CuAl3Se5 [P1], at 300 K by DFT-r2SCAN → frequency at which the normalised accumulated lattice thermal conductivity reaches 50% 32 cm⁻¹, frequency at which the normalised accumulated lattice thermal conductivity reaches 90% 59 cm⁻¹
monoclinic SbP5 [Cm], temperature: 300 K by r2SCAN+rVV10 → frequency at which the normalised accumulated lattice thermal conductivity reaches 50% 77 cm⁻¹, frequency at which the normalised accumulated lattice thermal conductivity reaches 90% 199 cm⁻¹